We ran DFT-r2SCAN on PbScO2F in P4mm and found that its energy above the ground-state hull is 29 meV/atom, its cohesion energy is 5.60 eV/atom, its ρ_calc is 6.90 g/cm^3 and its formation enthalpy with spin-orbit coupling is -2.865 eV/atom.
We ran DFT-r2SCAN on Y2Nb2GeSi in No. 99 and found that its magnitude of the Ge quadrupole coupling constant is 1.22 MHz, its Ge NQR frequency ν_NQR (highest line) is 0.203 MHz, its electric field gradient (EFG) V_zz at silicon nuclei is -0.29 ×10²¹ V/m² and its asymmetry parameter η of the Si EFG tensor is 0.00.
When C3H2N2O3 in No. 14 is calculated with r²SCAN+rVV10, the energy spacing of the two uppermost valence bands is 0.00 eV.
We ran r²SCAN+rVV10 with HSE06 band edges on an O-for-Bi substitution (O(Bi)) in Ba2MgBiSb in No. 36 (in the growth regime where the defect forms most readily) and found that its E_form (E_F at midgap) is 2.24 eV.
When CaCu5In2 in No. 71 is calculated with DFT-r2SCAN, the unscreened plasma frequency is 6.08 eV, the r.m.s. Fermi speed is 8.59 ×10⁵ m/s, the ρλ is 11.8 ×10⁻¹⁶ Ω m², the smallest principal plasma frequency is 5.92 eV, the maximum Drude plasma frequency is 6.38 eV and the product of resistivity and electron mean free path along the most favourable axis is 10.7 ×10⁻¹⁶ Ω m².
When B2 RhAl in No. 221 is calculated with DFT-r2SCAN, the maximum phonon frequency is 411 1/cm, the average phonon frequency is 239 1/cm, the Debye temp. (from avg. phonon frequency) is 458 K, the largest phonon band gap is 37 1/cm, the zero-point vibrational energy is 44.4 meV/atom and the c_v at 298 K is 0.341 J/g·K.
When HfIn3 in No. 139 is calculated with DFT-r2SCAN, the E_form is -0.18 eV/atom.
When WMo in Cmm2 (+2% biaxial strain in the (001) plane) is calculated with DFT-r2SCAN, the length of lattice vector a is 3.225 Å, the length of lattice vector b is 4.570 Å, the cell length c is 17.59 Å, the ρ_calc is 14.34 g/cm^3, the mean NN distance is 2.725 Å and the minimum distance from W to its nearest neighbors is 2.721 Å.
When Cl on Se's site in Zn3Se2S in Cc is calculated with a hydrogen-like model (on r²SCAN's band mass) (remark: a hydrogen-like estimate), the donor level below the CBM (HSE06) is 0.03 eV and the min(E_T − E_V, E_C − E_T) for the deepest defect level in HSE06 is 0.03 eV.
We ran r²SCAN shifted to the HSE06 gap on Sr2CaTi3O9 in No. 6 and found that its direct absorption edge (α = 1 μm⁻¹) is 4.03 eV, its calculated absorption onset relative to the band gap is 0.33 eV, its direct absorption edge (α = 10 μm⁻¹) is 4.31 eV, its α at 589 nm (direct transitions only) is 0.00 per μm and its limiting efficiency of a 0.5-micrometre-thick solar cell based on the direct absorption spectrum is 0.1 %.
We ran DFT-r2SCAN on MnAl5(10-14) surface in No. 167 and found that its work function φ is 4.19 eV.
When RbK2InBr4 in No. 10 is calculated with r²SCAN+rVV10, the energy above the ground-state hull is 29 meV/atom, the cohesion energy is 3.05 eV/atom and the ρ_calc is 3.42 g/cm^3.